formula, method, result
β-Ga₂O₃/β-(Al₀.₃₇₅Ga₀.₆₂₅)₂O₃ heterostructure (substrate: β-AlIn₀.₂₅Ga₀.₇₅O₃(001)), a dielectric-dependent hybrid + SOC, conduction band discontinuity ΔEc (positive if higher in β-(Al0.375Ga0.625)2O3) 0.647 eV; calculated Eg(β-Ga₂O₃) 5.10 eV; calculated Eg(β-(Al0.375Ga0.625)2O3) 5.80 eV
GaAs/In0.5625Al0.3125Ga0.125P on GaAs(001), HSE06 + SOC, conduction band discontinuity ΔEc (positive if higher in In₀.₅₆₂₅Al₀.₃₁₂₅Ga₀.₁₂₅P) 0.313 eV; valence band discontinuity ΔEv (positive if higher in GaAs) 0.598 eV; calculated Eg(GaAs) 1.304 eV; calculated Eg(In₀.₅₆₂₅Al₀.₃₁₂₅Ga₀.₁₂₅P) 2.215 eV
GaAsSb (Sb content 75%)/In₀.₄₃₇₅Al₀.₂₅Ga₀.₃₁₂₅As₀.₈₇₅Sb₀.₁₂₅ heterostructure (substrate: GaSb(001)), HSE06 + SOC, conduction band discontinuity ΔEc (positive if higher in In₀.₄₃₇₅Al₀.₂₅Ga₀.₃₁₂₅As₀.₈₇₅Sb₀.₁₂₅) -0.245 eV; valence band discontinuity ΔEv (positive if higher in GaAs₀.₂₅Sb₀.₇₅) 0.384 eV; calculated Eg(GaAs₀.₂₅Sb₀.₇₅) 0.325 eV; calculated Eg(In₀.₄₃₇₅Al₀.₂₅Ga₀.₃₁₂₅As₀.₈₇₅Sb₀.₁₂₅) 0.464 eV
In₀.₁₈₇₅Ga₀.₈₁₂₅As₀.₈₁₂₅Sb₀.₁₈₇₅/GaAs heterostructure (substrate: In₀.₁₈₇₅Ga₀.₈₁₂₅As₀.₈₁₂₅Sb₀.₁₈₇₅(001)), HSE06 + SOC, conduction band discontinuity ΔEc (positive if higher in GaAs) 0.103 eV; valence band discontinuity ΔEv (positive if higher in In₀.₁₈₇₅Ga₀.₈₁₂₅As₀.₈₁₂₅Sb₀.₁₈₇₅) 0.0604 eV; calculated Eg(In₀.₁₈₇₅Ga₀.₈₁₂₅As₀.₈₁₂₅Sb₀.₁₈₇₅) 0.706 eV; calculated Eg(GaAs) 0.870 eV